Calculated properties

Task: estimate the DFT-r2SCAN result for orthorhombic Ca₃SiO (No. 74).
Answer: b-axis hole effective mass 0.14 m_0, hole effective mass along c 0.18 m_0 and effective hole mass parallel to a 0.18 m_0

Task: estimate the DFT-r2SCAN result for monoclinic Rb₄Mo₅O₁₅(SeO₃)₂·2H₂O (No. 5).
Answer: distance to the convex hull 1 meV atom⁻¹, E_coh per atom 4.74 eV atom⁻¹ and mass density 3.82 g/cc

Task: estimate the r2SCAN+rVV10 result for boron subarsenide (101̄1)/lead sulfide (110).
Answer: W_sep 1.51 J m-2, minimum atom–atom distance between film and substrate 1.94 Å and interface dipole (ID) 0.757 eV

Task: estimate the DFT-r2SCAN result for SrCu3Zn2 (Cmcm).
Answer: hyperbolic bandwidth 0.00 eV and average interband ε₂ between 800 and 2500 nm 46

Q: What does DFT-r2SCAN give for hexagonal intermetallic TaRu₃Co₂ (No. 187)?
A: The lowest Γ-point phonon frequency excluding acoustic modes (imaginary reported as negative) is 38.21 1/cm.

Task: estimate the DFT-r2SCAN result for orthorhombic intermetallic IrPtZn₆ (No. 69).
Answer: number of 5d electrons per iridium atom in filled states 8.6, iridium 5d band centre (filled states only, Fermi level at zero) -2.55 eV, number of 5d electrons per platinum atom in filled states 9.3, platinum 5d band centre (filled states only, Fermi level at zero) -3.65 eV, number of 3d electrons per zinc atom in filled states 10 and zinc 3d band centre (filled states only, Fermi level at zero) -7.68 eV

Task: estimate the DFT-r2SCAN result for tetragonal silver copper gallium selenide AgCuGa₂Se₄ (No. 82).
Answer: temperature coefficient of the valence band edge at 300 K (fixed lattice) -0.04 meV/K, ZPR_v at fixed lattice constants 12 meV and VB edge energy shift ΔE_v at 300 K excluding lattice expansion -3 meV

Task: estimate the DFT-r2SCAN result for CoNb3S6 (P6322).
Answer: net spin moment 0.0 Bohr magnetons per atom

Q: What does DFT-r2SCAN give for orthorhombic potassium tin oxide K₂SnO₃ (No. 62)?
A: The calculated band gap E_g is 2.9 eV.

Task: estimate the r2SCAN+U+rVV10 result for monoclinic potassium sodium cobalt bromide KNaCoBr₄ (No. 11).
Answer: magnitude of e²qQ/h at the Na site 1.03 MHz, Na NQR frequency ν_NQR (highest line) 0.590 MHz, EFG tensor eigenvalue V_zz for Co 1.35 ×10²¹ V/m², η of the EFG at Co 0.87, magnitude of e²qQ/h at the Co site 13.7 MHz and Co NQR frequency ν_NQR (highest line) 2.69 MHz

Q: What does AM05 give for rhombohedral intermetallic Hg₄AgCuAl₂ (No. 166)?
A: The mean density of states in a window of roughly ±0.2 eV centred on E_F is 0.290 states/eV per atom.

Q: What does DFT-r2SCAN give for rhombohedral Ba₃As₂O₈ (No. 166) (remark: without LO-TO splitting)?
A: The highest optical phonon frequency at Γ is 837 1/cm.

Task: estimate the DFT-r2SCAN result for tetragonal intermetallic SrSc₄Pd₅ (No. 123).
Answer: elastic constant C11 143 GPa, elastic constant C12 75.7 GPa, elastic constant C13 64.7 GPa, elastic constant C33 171 GPa, elastic constant C44 30.8 GPa and elastic constant C66 41.0 GPa

Task: estimate the r2SCAN+D3(BJ) result for a sheet of SbSeCl (C2/m) (2 layers).
Answer: cleaving energy 0.3 J m-2

Task: estimate the DFT-HSE06 result for trigonal intermetallic Ir₃PtNi₂ (No. 156).
Answer: calculated band gap E_g 0.0 eV

Task: estimate the r2SCAN + SOC result for electrons in D024 ZrPt3 (P63/mmc) (remark: The undoped crystal's own electrons and holes change the coefficient by 10 μV/K or more up to 10²¹ per cm³ at 300 K, up to 10²¹ at 600 K and up to 10²¹ at 900 K, and the second set's often at heavier doping and lower temperature too. Those values, of which some even have their sign reversed, hang on the overlap, and on giving electrons and holes the same relaxation time. HSE06 gives these bands no gap).
Answer: Seebeck coefficient at 300 K and a carrier concentration of 1e+18 cm⁻³ -4 μV/K, Seebeck coefficient at 300 K and a carrier concentration of 1e+19 cm⁻³ -4 μV/K, Seebeck coefficient at 300 K and a carrier concentration of 1e+20 cm⁻³ -4 μV/K and Seebeck coefficient at 300 K and a carrier concentration of 1e+21 cm⁻³ -2 μV/K